Calculated properties

We ran the RPA on the bulk modulus (on r2SCAN's orbitals) on ZrHfSb [I4/mmm, #139] and found that its bulk modulus by the RPA is 123 GPa.